[r2SCAN meta-GGA] Ta3SiC (#63): hull distance = 12 meV per atom, cohesive energy (E_coh) = 7.91 eV per atom, DOS at the Fermi level = 0.40 per eV per atom, bare electronic specific heat coefficient γ = 4.75 mJ/(mol K²), mass per unit volume = 13.67 g cm⁻³, formation energy E_f calculated with spin–orbit coupling (SOC) = -0.685 eV per atom
[r2SCAN meta-GGA] indium gallium fluoride (In2GaF8) (#12): hull distance = 96 meV per atom, cohesive energy (E_coh) = 4.00 eV per atom, DOS at the Fermi level = 0.09 per eV per atom, bare electronic specific heat coefficient γ = 2.4 mJ/(mol K²), mass per unit volume = 5.47 g cm⁻³
[r2SCAN meta-GGA] Sc8PTe3Se3 (#166): hull distance = 93 meV per atom, cohesive energy (E_coh) = 4.78 eV per atom, DOS at the Fermi level = 0.43 per eV per atom, bare electronic specific heat coefficient γ = 15.0 mJ/(mol K²), mass per unit volume = 4.75 g cm⁻³, formation energy E_f calculated with spin–orbit coupling (SOC) = -1.442 eV per atom
[r2SCAN meta-GGA] Ti5Zn (P-62m): hull distance = 57 meV per atom, cohesive energy (E_coh) = 4.18 eV per atom, DOS at the Fermi level = 0.49 per eV per atom, bare electronic specific heat coefficient γ = 6.90 mJ/(mol K²), mass per unit volume = 5.07 g cm⁻³
[r2SCAN meta-GGA] Sc7Zr (Pmm2): hull distance = 7 meV per atom, cohesive energy (E_coh) = 4.23 eV per atom, DOS at the Fermi level = 0.85 per eV per atom, bare electronic specific heat coefficient γ = 16.08 mJ/(mol K²), mass per unit volume = 3.41 g cm⁻³
[r2SCAN meta-GGA] Pt4CuZn3 intermetallic (#139): hull distance = 0.0 meV per atom, cohesive energy (E_coh) = 4.41 eV per atom, DOS at the Fermi level = 0.26 per eV per atom, bare electronic specific heat coefficient γ = 4.96 mJ/(mol K²), mass per unit volume = 15.46 g cm⁻³, formation energy E_f calculated with spin–orbit coupling (SOC) = -0.502 eV per atom
[r2SCAN meta-GGA] TiPd2Zn (Pmmn): hull distance = 9 meV per atom, cohesive energy (E_coh) = 4.21 eV per atom, DOS at the Fermi level = 0.55 per eV per atom, bare electronic specific heat coefficient γ = 5.16 mJ/(mol K²), mass per unit volume = 9.28 g cm⁻³
[r2SCAN meta-GGA] V12Sn3Bi intermetallic (#47): hull distance = 55 meV per atom, cohesive energy (E_coh) = 4.32 eV per atom, DOS at the Fermi level = 0.83 per eV per atom, bare electronic specific heat coefficient γ = 31.2 mJ/(mol K²), mass per unit volume = 7.93 g cm⁻³, formation energy E_f calculated with spin–orbit coupling (SOC) = -0.055 eV per atom